Calculated properties

crystal  symmetry  system  method  remark  result
CdBeS2  Pna21  Li on Be's site  r²SCAN with HSE06 band edges  -  emission linewidth at 300 K for electron capture by the 0 charge state 0.46 eV
Mg2ZnSeS2  No. 36  F_S center  r²SCAN with HSE06 band edges  further charges may be stable  PL band width W(300 K) for hole capture by the -1 state 0.58 eV